First-principles data

With r²SCAN+rVV10, we obtain for CuLu₂TlS₄ in Cmcm, orthorhombic an E_f of -1.64 eV per atom.
With HSE06, we obtain for PtCs₂C₂ in P3̄m1, trigonal a calculated smallest direct gap of 2.00 eV.